At the DFT-r2SCAN level, Hf2TaC3 (Pnma) shows a rigidity modulus of 218 GPa, a modulus of elasticity in tension of 519 GPa, a Poisson's ratio ν of 0.19, a ρ of 13.3 g cm⁻³, a modulus of hydrostatic compression of 278 GPa and a universal anisotropy of 0.03.

According to DFT-r2SCAN, Ni2RhS4 (P-1) has a rigidity modulus of 54.4 GPa, a modulus of elasticity in tension of 139 GPa, a Poisson's ratio ν of 0.28, a ρ of 5.40 g cm⁻³, a modulus of hydrostatic compression of 97.5 GPa and a universal anisotropy of 0.75.

At the DFT-r2SCAN level, Mn4Se2S3 (C2/m) shows a rigidity modulus of 32.2 GPa, a modulus of elasticity in tension of 81.9 GPa, a Poisson's ratio ν of 0.27, a ρ of 4.61 g cm⁻³, a modulus of hydrostatic compression of 59.4 GPa and a universal anisotropy of 0.11.

According to DFT-r2SCAN, ScFeAl (Amm2) has a rigidity modulus of 69.5 GPa, a modulus of elasticity in tension of 170 GPa, a Poisson's ratio ν of 0.22, a ρ of 4.36 g cm⁻³, a modulus of hydrostatic compression of 103 GPa and a universal anisotropy of 0.17.

At the DFT-r2SCAN level, Nb3Fe (Pm-3n) shows a rigidity modulus of 74.6 GPa, a modulus of elasticity in tension of 196 GPa, a Poisson's ratio ν of 0.31, a ρ of 8.37 g cm⁻³, a modulus of hydrostatic compression of 172 GPa and a universal anisotropy of 0.78.

According to r²SCAN+rVV10, SnVS3 (Pnma) has a rigidity modulus of 22.7 GPa, a modulus of elasticity in tension of 57.3 GPa, a Poisson's ratio ν of 0.26, a ρ of 4.38 g cm⁻³, a modulus of hydrostatic compression of 39.2 GPa and a universal anisotropy of 1.1.

At the r²SCAN+rVV10 level, RbMnTe2 (I-4m2) shows a rigidity modulus of 10.0 GPa, a modulus of elasticity in tension of 26.4 GPa, a Poisson's ratio ν of 0.32, a ρ of 4.76 g cm⁻³, a modulus of hydrostatic compression of 25.1 GPa and a universal anisotropy of 2.2.

At the DFT-r2SCAN level, CaIn2O4 (Fd-3m) shows a rigidity modulus of 41.1 GPa, a modulus of elasticity in tension of 112 GPa, a Poisson's ratio ν of 0.36, a ρ of 5.55 g cm⁻³, a modulus of hydrostatic compression of 137 GPa and a universal anisotropy of 1.3.

At the r²SCAN+U level, Na2CuFeO4 (P2/m) shows a rigidity modulus of 80 GPa and a modulus of elasticity in tension of 198 GPa.

According to DFT-r2SCAN, Zn2GeSe4 (I-42m) has a rigidity modulus of 23.8 GPa, a modulus of elasticity in tension of 59.7 GPa, a Poisson's ratio ν of 0.26, a ρ of 5.02 g cm⁻³, a modulus of hydrostatic compression of 40.4 GPa and a universal anisotropy of 1.1.

At the DFT-r2SCAN level, α-bismuth iron oxide shows a rigidity modulus of 37 GPa and a modulus of elasticity in tension of 99 GPa.

According to DFT-r2SCAN, Ti3NbB4 (Pm) has a rigidity modulus of 203 GPa, a modulus of elasticity in tension of 470 GPa, a Poisson's ratio ν of 0.16, a ρ of 5.37 g cm⁻³, a modulus of hydrostatic compression of 228 GPa and a universal anisotropy of 0.09.

According to DFT-r2SCAN, YMgAu2 (Fm-3m) has a rigidity modulus of 20.6 GPa, a modulus of elasticity in tension of 57.6 GPa, a Poisson's ratio ν of 0.40, a ρ of 10.3 g cm⁻³, a modulus of hydrostatic compression of 92.5 GPa and a universal anisotropy of 0.05.

At the DFT-r2SCAN level, Y3RhZn8 (R3m) shows a rigidity modulus of 39.8 GPa, a modulus of elasticity in tension of 103 GPa, a Poisson's ratio ν of 0.29, a ρ of 7.10 g cm⁻³, a modulus of hydrostatic compression of 78.6 GPa and a universal anisotropy of 0.31.

According to DFT-r2SCAN, CaAg2AlF8 (P2/m) has a rigidity modulus of 13.4 GPa, a modulus of elasticity in tension of 35.4 GPa, a Poisson's ratio ν of 0.32, a ρ of 4.29 g cm⁻³, a modulus of hydrostatic compression of 24.3 GPa and a universal anisotropy of 9.3.

According to r²SCAN+U, Ni3Sb2O8 (Cm) has a rigidity modulus of 41 GPa and a modulus of elasticity in tension of 98 GPa.